Calculated properties

Q: What does DFT (r2SCAN) give for Al3BP2As2 [Pmm2]?
A: The conventional cell volume is 154.3 Å³ and the number of atoms in the cell is 8.